First-principles data

| Formula | Space group | Theory | Remark | ω_max(Γ) [cm-1] |
|---|---|---|---|---|
| PdAl2 | Fm-3m, cubic | EAM (force field) | without LO-TO splitting | 210 |